Calculated properties

| formula | symmetry | method | result | experiment |
|---|---|---|---|---|
| WSi$_3$C$_4$ | P3m1, no. 156 | PBEsol | lowest optical-branch frequency at the BZ center (negative for an imaginary mode) 94.37 cm-1; mean coefficient of linear thermal expansion at T = 300 K 1.913 ppm/K; average Grüneisen parameter at 300 K 0.562; constant-pressure heat capacity at 300 K 123.92 J/(mol K); S at 298.15 K 110.80 J/(mol K) | - |
| cubic SrF2 | Fm-3m | LDA | mean coefficient of linear thermal expansion at T = 300 K 15.26 ppm/K; average Grüneisen parameter at 300 K 1.596; constant-pressure heat capacity at 300 K 68.64 J/(mol K); S at 298.15 K 77.94 J/(mol K) | linear thermal expansion coefficient = 18 10⁻⁶/K (fluorite, 300 K), Grüneisen parameter = 1.62 (298 K, from thermal expansion, thermal and elastic data), heat capacity = 70 J/(mol K) (298 K), standard entropy = 82.1 J/(mol K) (298 K) |